DFT results

NbIrCoAl (P42/mmc, #131) was studied in DFT-PBEsol, where its unit-cell volume (8 atoms) equals 112.5 Å³ and its volume per atom equals 14.07 Å³. Within DFT (r2SCAN), Ba2MgAu4Ga3 (P-4m2, #115) is found to have a conventional cell volume of 233.1 Å³, a number of formula units Z of 1 and a volume per atom of 23.31 Å³. K2IrBr4F2 (C2/m, #12) was studied in r2SCAN+rVV10, where its volume of the conventional unit cell (Z = 2) equals 459.0 Å³. Y2Re3Ru (P63/mmc, #194) was studied in DFT (r2SCAN), where its unit cell volume (Z = 2) equals 220.1 Å³ and its volume per atom equals 18.34 Å³. Within hybrid DFT (HSE06), AgIn2SbTe2 (Cm, #8) is found to have a unit cell volume of 415.9 Å³ and a number of atoms in the cell of 12. Within DFT (r2SCAN), Ba2Ag2Zn4GaPb (C2, #5) is found to have a conventional cell volume of 479.7 Å³, a number of formula units Z of 2 and a volume per atom of 23.99 Å³. diamond cubic Si (Fd-3m) was studied in optPBE-vdW, where its unit cell volume equals 164.8 Å³ and its number of atoms in the cell equals 8. Within SevenNet-0+D3(BJ) (machine-learned potential), Mg2GeHfO6 (R3, #146) is found to have a conventional cell volume (hexagonal axes) of 319.8 Å³ and a number of atoms in the cell of 30.